At the PET-OMATPES (a learned potential that was trained on r2SCAN), at its own relaxed structure and not DFT's level, calcium wolframate (CaWO4) (I41/a, #88) shows a unit cell volume of 313.7 Å³ and a number of formula units Z of 4. According to MACE-MPA-0 (machine-learned potential), γ′-TaCo3 has a cell volume (4 atoms) of 48.78 Å³. According to hybrid DFT (HSE06), GeSi4 (I41/amd, #141) has a unit cell volume of 410.6 Å³ and a number of formula units Z of 4. According to r2SCAN+rVV10, HfV5Cr2 (I4/mmm, #139) has a unit cell volume (16 atoms) of 217.2 Å³. At the DFT (PBEsol) level, Ba2Sr3SnS6 (C2, #5) shows a volume of the unit cell (Z = 2) of 672.5 Å³. At the DFT (PBEsol) level, Nb2O5 (Pmmn) shows a unit cell volume of 194.1 Å³, a number of formula units Z of 2 and a volume per atom of 13.87 Å³. At the DFT (PBEsol) level, La5RuSe4 (I4/m, #87) shows a volume of the unit cell of 544.8 Å³ and a number of atoms in the cell of 20. According to DFT (r2SCAN), SrBi4Nb2O11Te (Pmc21) has a conventional cell volume of 593.9 Å³ and a number of atoms in the cell of 38. At the DFT (r2SCAN) level, Mn6Bi3SeS2 (C2/m, #12) shows a unit cell volume (24 atoms) of 511.3 Å³ and a volume per atom of 21.30 Å³. At the DFT (PBEsol) level, Ag3Zn3CdSn (Pmm2) shows a volume of the conventional unit cell of 143.8 Å³ and a number of formula units Z of 1. According to rVV10, Li2AlGaS3Se (P1, #1) has a unit cell volume of 168.0 Å³ and a number of atoms in the cell of 8. According to optPBE-vdW, Pb2ClF5 (I4mm, #107) has a cell volume V of 404.1 Å³ and a number of formula units Z of 2. At the hybrid DFT (HSE06) level, elpasolite Cs2NaLuBr6 (Fm-3m) shows a cell volume V (40 atoms) of 1470 Å³. According to DFT (PBEsol), AlBN2 (R3m) has a cell volume V (hexagonal axes) of 196.0 Å³, a number of atoms in the cell of 24 and a volume per atom of 8.167 Å³. At the DFT (r2SCAN) level, Th3NiRu2 (Cmcm, #63) shows a unit-cell volume of 533.3 Å³ and a number of atoms in the cell of 24. According to DFT (r2SCAN), Cu3Ru4O12 (Im-3, #204) has a cell volume V (38 atoms) of 395.6 Å³.